Simulation summary

Na2Nb4O11 (No. 9) was studied in r²SCAN, where its volume of the conventional unit cell (68 atoms) equals 826.9 Å³.
Within r²SCAN, MgHg3S2Se2 (No. 160) is found to have a unit-cell volume (hexagonal axes) of 647.3 Å³, a number of formula units Z of 3 and a volume per atom of 26.97 Å³.
CdHfO3 (No. 155) was studied in GGA-PBE, where its unit cell volume (hexagonal axes) equals 405.6 Å³ and its number of formula units Z equals 6.
KSb4F13 (No. 87) was studied in HSE06+D3, where its cell volume V (36 atoms) equals 568.8 Å³.
4H-SiC was studied in PET-MAD-S 1.6 (machine-learned potential), where its volume of the conventional unit cell (Z = 4) equals 82.86 Å³.
Within GGA-PBE, TiMoC (No. 160) is found to have a cell volume (hexagonal axes) of 115.2 Å³ and a number of formula units Z of 3.
WSe3 (No. 129) was studied in PET-OMAD-S (machine-learned potential), where its volume of the conventional unit cell equals 258.8 Å³ and its number of formula units Z equals 2.
Within r2SCAN+rVV10, GeInSbSe (No. 156) is found to have a unit cell volume of 118.6 Å³, a number of atoms in the cell of 4 and a volume per atom of 29.66 Å³.
Within GGA-PBEsol, CoNiP (P4/nmm) is found to have a unit cell volume of 64.89 Å³ and a number of formula units Z of 2.
Within PET-MAD-S 1.6 (machine-learned potential), AuBiOTe (No. 67) is found to have a volume of the conventional unit cell of 350.4 Å³ and a number of atoms in the cell of 16.
Within r²SCAN, Cs2Hg2Br2I3Cl (No. 6) is found to have a unit cell volume of 454.4 Å³, a number of atoms in the cell of 10 and a volume per atom of 45.44 Å³.
Within r2SCAN+rVV10, Ga2AlN3 (No. 36) is found to have a volume of the conventional unit cell (24 atoms) of 263.8 Å³.